DFT results

15R-SiC by DFT-PBEsol (remark: doubtful: the k-mesh, or the interpolation on it, may be too coarse) => directionally averaged lattice thermal conductivity κL at 300 K 383.1 W/(m·K), lattice thermal conductivity κL along c at 300 K 314.4 W/(m·K), mean κ_lat of the monoisotopic crystal at T = 300 K 431.4 W/(m·K) [expt.: SiC (4H, P63mc): thermal conductivity 345 W/(m K) (single crystal, along c, 300 K, semi-insulating); SiC (phase not stated): thermal conductivity 4.9 W/(cm K), or 490 W/(m K) (substrate)]